Computed values

According to r²SCAN, Y2CoNiSi4 [Amm2] has an absorptive part of the interband relative permittivity at 0.5 eV of 43, an absorptive part of the interband relative permittivity at 0.75 eV of 31, an absorptive part of the interband relative permittivity at 1 eV of 20, an absorptive part of the interband relative permittivity at 1.25 eV of 15, an absorptive part of the interband relative permittivity at 1.5 eV of 13 and an absorptive part of the interband relative permittivity at 2 eV of 15.

According to r2SCAN+rVV10, Fe3At8 [C2/m] has an energy above the convex hull of 12 meV per atom, a density of 7.10 g/cm^3 and a formation enthalpy with spin-orbit coupling of -0.011 eV atom⁻¹.

At the r2SCAN+rVV10 with HSE06 band edges level, Rh(001) on Al2O3(11−20) (corundum structure) shows an E_c − E_F at the interface of 3.64 eV.

At the r²SCAN level, MgPt2Au8 [C2/m] shows an absorptive part of the interband relative permittivity at 0.5 eV of 87, an absorptive part of the interband relative permittivity at 0.75 eV of 35, an absorptive part of the interband relative permittivity at 1 eV of 20, an absorptive part of the interband relative permittivity at 1.25 eV of 17, an absorptive part of the interband relative permittivity at 1.5 eV of 17 and an absorptive part of the interband relative permittivity at 2 eV of 14.

According to r2SCAN+D4, BSiPN4 [R3] (+4.5% biaxial strain in the (10-10) plane) has a minimum optical phonon frequency ω_min at the Γ point (imaginary modes negative) of 249.5 cm-1, a mean high-frequency relative permittivity of 3.642 and a mean long-wavelength refractive index of 1.908.

At the r²SCAN level, TiCr2Al5 [I4/mmm] shows a fractional change in magnetic moment per fractional change in volume of 0.97 and an inverse volume compressibility of 108 GPa.

At the HSE06 level, Ba3SrIrO6 [R-3c] shows a maximum absolute site-projected moment within Ir spheres of 0.52 Bohr magnetons.

According to vdW-DF-C09, Cs2PbSb2 [Ibam] has a minimum optical phonon frequency ω_min at the Γ point (imaginary modes negative) of 33.27 cm-1.

According to r²SCAN, Ba2Pd5Ga4 [Fmmm] has a ⟨V_Bader⟩(Ba) of 25.8 Å^3, a ⟨V_Bader⟩(Pd) of 21.8 Å^3 and a ⟨V_Bader⟩(Ga) of 17.0 Å^3.

At the r²SCAN level, MnFePt2Ni4 [P-4m2] shows a lattice parameter a of 3.690 Å, a c of 14.65 Å, a density of 12.25 g/cm^3 and a mean nearest-neighbour distance of 2.586 Å.

According to r2SCAN+rVV10 with HSE06 band edges, WTeS on MoSTe (remark: this method failed a lab check: barrier for holes) has a valence band offset of the bottom layer with respect to the top layer of 1.191 eV.

At the r²SCAN level, HfNbGe [Pnma] shows a reflectance at 450 nm of 47 %, a reflectance at 550 nm of 51 %, a reflectance at 633 nm of 52 % and a reflectance at 650 nm of 53 %.